{"formula": "Zn3Fe", "sg": "#221", "case": "double counting: fixed, kelvin: 600", "xc": "PBEsol+DMFT at 600 K with a fixed double counting, paramagnetic", "calculated paramagnetic-phase band gap from dynamical mean-field theory [eV]": 0.0, "effective mass enhancement from dynamical mean-field theory": 4.6, "DMFT-calculated electronic heat capacity coefficient per f.u. [mJ/(mol K²)]": 71.0, "maximum single-axis long-lived local moment of the paramagnetic phase from DMFT [μB]": 1.5, "largest equal-time local moment ⟨m_z²⟩^(1/2) from dynamical mean-field theory (DMFT) [μB]": 2.02}
{"formula": "Co2MnNb", "sg": "#225", "case": "double counting: fixed, kelvin: 1200", "xc": "PBEsol+DMFT at 1200 K with a fixed double counting, paramagnetic", "calculated paramagnetic-phase band gap from dynamical mean-field theory [eV]": 0.0, "maximum single-axis long-lived local moment of the paramagnetic phase from DMFT [μB]": 3.5, "largest equal-time local moment ⟨m_z²⟩^(1/2) from dynamical mean-field theory (DMFT) [μB]": 3.63}
{"formula": "CoSeS", "sg": "#198", "xc": "PBEsol+DMFT at 600 K with a fixed double counting, paramagnetic", "calculated paramagnetic-phase band gap from dynamical mean-field theory [eV]": 0.0, "effective mass enhancement from dynamical mean-field theory": 2.7, "DMFT-calculated electronic heat capacity coefficient per f.u. [mJ/(mol K²)]": 19.8, "largest equal-time local moment ⟨m_z²⟩^(1/2) from dynamical mean-field theory (DMFT) [μB]": 1.53, "maximum single-axis long-lived local moment of the paramagnetic phase from DMFT [μB]": 0.8}
{"formula": "double perovskite WFeBa2O6", "sg": "#225", "case": "double counting: following, kelvin: 600", "xc": "PBEsol+DMFT at 600 K, paramagnetic", "calculated paramagnetic-phase band gap from dynamical mean-field theory [eV]": 1.2, "maximum single-axis long-lived local moment of the paramagnetic phase from DMFT [μB]": 3.8, "largest equal-time local moment ⟨m_z²⟩^(1/2) from dynamical mean-field theory (DMFT) [μB]": 3.86}